Computed values

Formula	Space group	Theory	Result
MgCuP	P6₃mc	r2SCAN meta-GGA	cell volume (6 atoms) 88.82 Å³
TiTaAl₄	Amm2	PET-OMat-S (machine-learned potential)	cell volume (12 atoms) 192.4 Å³
NiCoPtAl3	P4mm	DFT (PBE)	cell volume 76.87 Å³; number of formula units Z 1
TaV₂Nb₂Si₁₀	I4/mmm	MACE-MPA-0 (machine-learned potential)	cell volume 414.5 Å³; number of formula units Z 2
TiWNiAl5	P2	DFT (PBEsol)	cell volume (8 atoms) 116.0 Å³
Li₂HfCl₆	P-31m	r2SCAN+rVV10	cell volume (Z = 1) 190.1 Å³
BaAl₂O₄	C2	MACE-MPA-0 (machine-learned potential)	cell volume (28 atoms) 433.5 Å³
ω-Ti	-	MACE-MPA-0 (machine-learned potential)	cell volume (3 atoms) 51.01 Å³; volume per atom 17.00 Å³
VRuP	F-43m	r2SCAN meta-GGA	cell volume 176.7 Å³; number of formula units Z 4
CsRb₂TlCl₄	I4/mmm	r2SCAN meta-GGA	cell volume 594.7 Å³; number of formula units Z 2
Hg₂Mg₇ZnSe₂Te₈	Cm	PET-OMat-S (machine-learned potential)	cell volume (40 atoms) 1318 Å³; volume per atom 32.94 Å³
Sc4RuPd2Zn	C2/m	SevenNet-l3i5 (machine-learned potential)	cell volume 287.0 Å³; number of formula units Z 2
MnCuZn4	P4/mmm	r2SCAN meta-GGA	cell volume (Z = 1) 81.42 Å³
CaBi₂S₄	R-3m	HSE06+D3	cell volume (hexagonal axes) 535.0 Å³; number of formula units Z 3
IrCo₃	Imm2	r2SCAN meta-GGA	cell volume (Z = 2) 94.16 Å³
TiSiSb	P4/nmm	mBEEF	cell volume (6 atoms) 105.1 Å³
RbKSc₂S₄	P-6m2	r2SCAN meta-GGA	cell volume 189.7 Å³; number of formula units Z 1; volume per atom 23.71 Å³
SnPb₃STe₃	Pmm2	B3LYP	cell volume (Z = 1) 282.2 Å³
LiNCO	R3m	vdW-DF-cx	cell volume (hexagonal axes, Z = 3) 130.0 Å³; volume per atom 10.83 Å³
Cs₄Mn₃(AsF₆)F₉	Cmcm	r2SCAN+U	cell volume 1760 Å³; number of atoms in the cell 92
Ga3P4	Cm	r2SCAN+rVV10	cell volume (Z = 20) 2810 Å³
GeSi₃	Imm2	DFT-LDA	cell volume 325.0 Å³; number of formula units Z 4
Sr₃Co₂RhIr₃Ge₆	F222	MACE-MPA-0 (machine-learned potential)	cell volume 1151 Å³; number of atoms in the cell 60
Cu₂Ag₂Al₃	P1	HSE06 hybrid DFT	cell volume (Z = 1) 104.8 Å³
BaSrZrSnO₆	F-43m	r2SCAN meta-GGA	cell volume (40 atoms) 567.1 Å³
Sn2SiGe2	Imm2	r2SCAN meta-GGA	cell volume 536.2 Å³; number of formula units Z 4; volume per atom 26.81 Å³
Li₂TaF₇	R3m	r2SCAN meta-GGA	cell volume (hexagonal axes, 30 atoms) 482.4 Å³; volume per atom 16.08 Å³
PdTl₂F₆	P-3m1	BEEF-vdW	cell volume (Z = 1) 167.7 Å³
YCu3I6	Pmn21	r2SCAN+rVV10	cell volume 646.8 Å³; number of atoms in the cell 20
AgInTe2	P-4m2	rVV10	cell volume (Z = 1) 141.6 Å³; volume per atom 35.41 Å³
MgZn3Se4	P-4m2	HSE06 hybrid DFT	cell volume 191.1 Å³; number of atoms in the cell 8
CdMgAsCl	P3m1	PBE+D3(BJ)	cell volume (Z = 1) 110.7 Å³